Calculations on HfNiSi in F-43m with r²SCAN yield a cohesive energy per atom with spin-orbit coupling (SOC) of 5.93 eV/atom. With r²SCAN, we obtain for Sc<sub>2</sub>CuAg<sub>3</sub> in P4mm (remark: metallic, and in good metals electrons carry most of the heat) a ratio of bulk to shear moduli (K/G) of 2.47, a compressional wave velocity of 4.57 km/s, a shear sound velocity of 2.34 km/s, an average elastic wave velocity v<sub>m</sub> of 2.62 km/s, a Debye temperature T<sub>D</sub> of 300 K and a minimum lattice thermal conductivity of 0.76 W m-1 K-1. With r2SCAN+rVV10, we obtain for CsCrSnS<sub>4</sub> in Pm a hole eff. mass (b direction) of 0.53 m₀ and a hole effective mass along the a axis of 6.0 m₀. With rev-vdW-DF2, we obtain for LiTlS in P4/nmm an electron effective mass of 0.27 m₀. With HSE06, we obtain for Ba2HBr2F in P-4m2 a calculated minimum direct band gap of 4.87 eV and a calculated E<sub>g</sub>^SOC of 4.85 eV. Calculations on MgSnSiO5 in Cc with PBEsol (remark: doubtful) yield a hole conductivity effective mass (directional harmonic mean) of 3.423 m₀. With r2SCAN+rVV10 with HSE06 band edges, we obtain for interstitial Li in Sn(IO3)4 in P-1 (remark: further charges may be stable) a PL FWHM (300 K, hole capture, initial charge 0) of 0.74 eV. Calculations on Nb<sub>4</sub>GaC<sub>2</sub> in R-3m with r²SCAN yield an unscreened Drude plasma frequency ħω_p of 4.42 eV, a lowest plasmon energy of 18.87 eV, a solar absorptance of an opaque sample of 44 %, a VLT (10 nm film) of 17 %, an energy width ΔE of the hyperbolic window of 0.00 eV and an average interband contribution to Im(ε) in the 800–2500 nm range of 28. With r²SCAN, we obtain for ordered NaTa<sub>0.5</sub>Nb<sub>0.5</sub>Se<sub>2</sub> in P-6m2 an electron DOS effective mass of 2.0 m₀, a N<sub>c</sub> at 300 K of 7.1e+19 cm⁻³, an energy offset of the second conduction band from the first of 0.61 eV, a hole mass of 0.75 m₀, a m*<sub>DOS</sub>,h of 0.78 m₀ and a N<sub>V</sub> (300 K) of 1.7e+19 cm⁻³. Calculations on Ba8Pd3Au2 in Cmmm with r²SCAN yield an optical absorption per unit volume of a small spherical particle in water between 400 and 700 nm of 29 μm²/μm³ and an optical absorption per unit volume of a small spherical particle in water between 700 and 1350 nm of 10 μm²/μm³. Calculations on Pd6NiAg in P4/mmm (-0.5% uniaxial strain along [001]) with PBEsol+DMFT yield a maximum long-time d-shell magnetic moment in the paramagnetic phase of 0.860 μ_B and an instantaneous d-shell moment (maximum over sites) of 1.049 μ_B. With r²SCAN, we obtain for Dy2HfS5 in Pnma (at 300 K) a frequency at 50% cumulative lattice thermal conductivity of 41 1/cm and a frequency at 90% cumulative lattice thermal conductivity of 106 1/cm. With r²SCAN, we obtain for Sc3Ru2Ge in P4/mmm an energy width ΔE of the hyperbolic window of 0.00 eV and an average interband contribution to Im(ε) in the 800–2500 nm range of 26. With r2SCAN+rVV10, we obtain for KNaPb2Cl6 in R3 an electron DOS effective mass of 3.9 m₀, a N<sub>c</sub> at 300 K of 2e+20 cm⁻³, an energy offset of the second conduction band from the first of 0.02 eV, a hole mass of 0.83 m₀, a m*<sub>DOS</sub>,h of 0.80 m₀ and a N<sub>V</sub> (300 K) of 1.8e+19 cm⁻³. Calculations on Y3ZnGa2 in I4/mmm with LDA yield a density of electronic states g(E) within roughly 0.4 eV on either side of the Fermi level of 0.626 states/eV per atom. With r2SCAN+U, we obtain for Sr2CoO4 in Cmce a C44 of 78.2 GPa, a C55 of 66.5 GPa and a C66 of 66.4 GPa. With r²SCAN, we obtain for Sr<sub>2</sub>Pd<sub>6</sub>SiB in R-3m a Pd NQCC (absolute value) of 127 MHz, a maximum palladium nuclear quadrupole resonance (NQR) frequency of 37.7 MHz, an electric field gradient V<sub>zz</sub> at Si of -6.05 ×10²¹ V/m², a η<sub>Q</sub>(Si) of 0.00, an electric field gradient V<sub>zz</sub> at B of 0.13 ×10²¹ V/m² and a η<sub>Q</sub>(B) of 0.00. With r2SCAN+rVV10, we obtain for ordered MoTe<sub>0.5</sub>Se<sub>1.5</sub> in P3m1 (at 300 K) a median group velocity of heat-carrying phonons along the direction of lowest thermal conductivity of 1.4 km/s and a median lifetime of heat-carrying phonons along the direction of lowest thermal conductivity of 110 ps. With r2SCAN+rVV10, we obtain for a film of Cu(111) on Li<sub>3</sub>As(0001) (remark: this method failed a lab check: work of separation) an interfacial work of separation of 1.02 J m⁻². In experiments on AlCl3 (C2/m), the cohesive energy is 1395.6 kJ/mol (298 K, enthalpy of atomisation at 298.15 K) and the density is 2.44 g/cm³ (288 to 298 K). With r2SCAN+rVV10, we obtain for AlCl3 in R-3 a hull distance of 0.0 meV atom⁻¹, a cohesion energy of 3.78 eV/atom and a mass per unit volume of 2.51 g/cc. Calculations on CsPbMn<sub>2</sub>Cl<sub>8</sub> in P-3 with r2SCAN+U+rVV10 yield a nearest-neighbour Mn–Cl distance of 2.28 angstrom, a nearest-neighbour Pb–Cl distance of 2.74 angstrom and a nearest-neighbour Cs–Cl distance of 3.75 angstrom. Calculations on the CdBr<sub>2</sub>/HfS<sub>2</sub> vdW heterojunction with r2SCAN+rVV10 with HSE06 band edges yield a barrier height for electrons going from HfS<sub>2</sub> to CdBr<sub>2</sub> of 1.35 eV. With r²SCAN, we obtain for RbTi<sub>4</sub>Ge<sub>4</sub>Te<sub>4</sub> in Cmmm a mass per unit volume of 5.48 g/cc, an energy relative to the most stable decomposition products of 7 meV atom⁻¹, a cohesion energy of 4.11 eV/atom and a DOS at E<sub>F</sub> of 0.37 per eV per atom. Calculations on LiPF<sub>6</sub> in R-3 with r2SCAN+rVV10 yield a rigidity modulus of 26 GPa and a Young's modulus of 61 GPa.